Mn2ZrO4 (P4122), double counting: following, bands: pbesol, kelvin: 600 / PBEsol+DMFT at 600 K / magnetic-ion contribution to the states at the poorer edge of the DMFT gap (0 if there is no gap or a wide band sets it) 6 % / DMFT average long-lived local moment per Mn atom 4.83 Bohr magnetons
SmRh₂Ge₂ (I4/mmm) / PBEsol+DMFT at 600 K with a fixed double counting (remark: 4f levels left out) / magnetic-ion contribution to the states at the poorer edge of the DMFT gap (0 if there is no gap or a wide band sets it) 0.00 %
monoclinic niobium(IV) telluride (C2/m) / r2SCAN+DMFT at 600 K with a fixed double counting / magnetic-ion contribution to the states at the poorer edge of the DMFT gap (0 if there is no gap or a wide band sets it) 0.00 %
Rh₅Pt (Cmmm) / r2SCAN+DMFT at 600 K with a fixed double counting / magnetic-ion contribution to the states at the poorer edge of the DMFT gap (0 if there is no gap or a wide band sets it) 0.00 %
MgMnO3 (R-3), double counting: following, bands: pbesol, kelvin: 600 / PBEsol+DMFT at 600 K / magnetic-ion contribution to the states at the poorer edge of the DMFT gap (0 if there is no gap or a wide band sets it) 55 %
Ti₄CrMnInAl (R3m), u: 4.4, double counting: fixed, bands: pbesol, kelvin: 600 / PBEsol+DMFT at 600 K with U = 4.4 eV and a fixed double counting / magnetic-ion contribution to the states at the poorer edge of the DMFT gap (0 if there is no gap or a wide band sets it) 0.00 %
Mn₄FeAl₅ (P4/mmm) / PBEsol+DMFT at 600 K with a fixed double counting / magnetic-ion contribution to the states at the poorer edge of the DMFT gap (0 if there is no gap or a wide band sets it) 0.00 %
CrV₂O₇ (C2/c), double counting: following, bands: r2scan, kelvin: 600 / r2SCAN+DMFT at 600 K / magnetic-ion contribution to the states at the poorer edge of the DMFT gap (0 if there is no gap or a wide band sets it) 0.00 %
Ni₄PdPt (Amm2), double counting: fixed, kelvin: 600 / r2SCAN+DMFT at 600 K with a fixed double counting / magnetic-ion contribution to the states at the poorer edge of the DMFT gap (0 if there is no gap or a wide band sets it) 0.00 %
TiVGeC (P63mc), double counting: fixed, bands: pbesol, kelvin: 600 / PBEsol+DMFT at 600 K with a fixed double counting / magnetic-ion contribution to the states at the poorer edge of the DMFT gap (0 if there is no gap or a wide band sets it) 0.00 %
Ti3MnRu2O (Fd-3m), double counting: fixed, bands: pbesol, kelvin: 600 / PBEsol+DMFT at 600 K with a fixed double counting / magnetic-ion contribution to the states at the poorer edge of the DMFT gap (0 if there is no gap or a wide band sets it) 0.00 %
HfFe₄Si₂ (Pnnm), double counting: fixed, bands: r2scan, kelvin: 600 / r2SCAN+DMFT at 600 K with a fixed double counting / magnetic-ion contribution to the states at the poorer edge of the DMFT gap (0 if there is no gap or a wide band sets it) 0.00 %
MnCoAl5 (P4/mmm) / PBEsol+DMFT at 600 K with a fixed double counting / magnetic-ion contribution to the states at the poorer edge of the DMFT gap (0 if there is no gap or a wide band sets it) 0.00 %